r²SCAN, against HSE06's band edges run on MgMo2O7 (magnesium molybdenum oxide) (space group #14), Mg_i defect finished: donor depth below Ec = 0.80 eV, deepest defect transition level, from the nearer of the VBM and CBM = 1.72 eV
r²SCAN+rVV10 run on Sc2In3UTe6 (space group C2/m) finished: formation enthalpy = -0.90 eV/atom
r²SCAN+rVV10 run on Ba4OCl6 (space group #186) finished: distance to the convex hull = 0.0 meV per atom, cohesive energy per atom = 4.84 eV/atom, crystal density = 4.01 g/cm3; vs measured: density = 3.98 g/cm³ (single crystal, directly measured density, direct density measurement)
DFT-r2SCAN run on Mn2CoN (manganese cobalt nitride) (space group #187) (remark: doubtful: the run may have ended in a false, metastable or unconverged electronic or spin state) finished: formation enthalpy = -0.02 eV/atom
HSE06+D3 run on H5NBr2 (space group #44), under 2 GPa finished: lowest optical-branch frequency at the BZ center (negative for an imaginary mode) = 76.69 1/cm
DFT-r2SCAN run on Pd5Si2 (palladium silicide) (space group #15) finished: dimensionless electron–phonon coupling (EPC) strength λ = 0.38, relative contribution of the three lowest phonon branches to λ = 35 %, superconducting critical temperature Tc = 0.12 K, Tc (anisotropic) = 0.15 K, Tc (McMillan) = 0.15 K, Allen-Dynes superconducting critical temperature = 0.15 K
r²SCAN+rVV10 run on La5Al4Br4 (lanthanum aluminum bromide) (space group #140), (001) face, outermost layer a half-occupied layer of Br, subsurface Br finished: surface energy γ = 0.34 J m-2
r²SCAN+rVV10 run on BN/PbFI van der Waals heterostructure finished: interlayer adhesion energy = 12.5 meV/Å^2, interface spacing = 3.57 angstrom, interfacial dipole shift = -0.0869 eV
DFT-r2SCAN run on Hf5In (space group Cmmm) finished: elastic constant C44 = 72.7 GPa, elastic constant C55 = 94.6 GPa, elastic constant C66 = 65.5 GPa
DFT-r2SCAN run on Sr5As3O12F (space group #176), (10-11) face, outermost layer a half-occupied layer of O, subsurface Sr, O, a half-occupied layer of O and SrAsO finished: E − E_VBM of occupied surface states = 0.30 eV, energy separation of unfilled surface states below the conduction-band bottom = 0.19 eV, isotropic surface stress f (tensile positive) = 0.0 N/m
DFT-r2SCAN run on Ho3Au3Sb4 (holmium gold antimonide) (space group #220), at a temperature of 300 K finished: cubic-to-harmonic force ratio in percent at classical thermal displacements = 20, Γ_4ph as a percentage of Γ_total for heat-carrying phonons = 5, 100 × κC/(κP + κC) = 9
DFT-r2SCAN run on CuTbB5O10 (space group #72), at a temperature of 300 K finished: median heat-carrier MFP = 16 nm, median phonon group velocity (heat-carrying modes) = 3.0 km s⁻¹, κ-weighted median phonon relaxation time = 5.2 ps
DFT-r2SCAN run on Tb-Co-Ga compound Tb2CoGa8 (space group #123) finished: bare Drude plasma energy = 5.12 eV, smallest principal Drude plasma energy ħω_p = 3.29 eV, lowest plasmon frequency = 14.73 eV, −ε′/ε″ (633 nm) = 0.14, solar absorptance of an opaque sample = 36 %, daylight transmission at 10 nm thickness = 15 %
DFT-HSE06 run on SrYCuSe2S (space group Cmcm) finished: theoretical band gap = 1.96 eV
r²SCAN+rVV10 run on Sr3Ge10 (strontium germanide) (space group #166) finished: shear modulus G = 40 GPa, elastic modulus = 98 GPa
DFT-r2SCAN run on TlZrTaO6 (thallium zirconium tantalum oxide) (space group #102) finished: EFG tensor eigenvalue Vzz for Tl = 11.8 ×10²¹ V/m², EFG asymmetry (Tl) = 0.46, EFG tensor eigenvalue Vzz for Zr = 5.45 ×10²¹ V/m², EFG asymmetry (Zr) = 0.22, abs(CQ) for Zr = 23.2 MHz, max. NQR freq. (Zr) = 6.89 MHz
DFT-r2SCAN run on Hf-Zr compound HfZr5 (space group #191) finished: Fermi-surface rms of the electron group velocity = 0.42 ×10⁶ m/s, ħω_ln = 15 meV, Allen–Dynes root-mean-square phonon frequency ω2 = 16 meV, product λ⟨ω²⟩ of electron-phonon coupling strength and mean-square phonon energy = 120 meV², phonon energy at 50% of the integrated e-ph coupling strength λ = 14 meV, high-energy cut-off of the phonon spectrum = 27 meV
SevenNet-l3i5 (machine-learned potential) run on EuOBr (space group R-3m) finished: lowest optical-branch frequency at the BZ center (negative for an imaginary mode) = 54.89 1/cm
DFT-PBEsol run on Y-Au-Al-Ga compound Y6Au4AlGa (space group #47) finished: N(E) within ~0.4 eV of EF = 0.636 states/eV per atom, energy relative to the I4/mmm ordering = -3.186 meV per atom
r²SCAN with HSE06 band edges run on TiC contact on Si(111) (remark: this method failed a lab check: a barrier's change between two nitrides or other such compounds on Si or Ge) finished: electron Schottky barrier = 0.442 eV, hole Schottky barrier = 0.677 eV
DFT-r2SCAN run on Hf5FeSb3 (hafnium iron antimonide) (space group #189) finished: net spin moment = 0.00 μ_B/atom
MACE-MPA-0 (machine-learned potential) run on Sc4BiSe3 (scandium bismuth selenide) (space group #47) (remark: without LO-TO splitting) finished: highest-frequency Γ mode without LO–TO splitting = 248 1/cm
DFT-r2SCAN run on MgSn2O2(PO4)2 (space group Fdd2) finished: EFG tensor eigenvalue Vzz for Mg = -3.26 ×10²¹ V/m², EFG asymmetry (Mg) = 0.23, abs(CQ) for Mg = 15.7 MHz, max. NQR freq. (Mg) = 4.66 MHz, EFG tensor eigenvalue Vzz for Sn = -19.7 ×10²¹ V/m², EFG asymmetry (Sn) = 0.19
DFT-r2SCAN run on Sc3N2 (scandium nitride) (space group #164), (10-11) face, outermost layer Sc, subsurface N finished: vacuum work function = 3.02 eV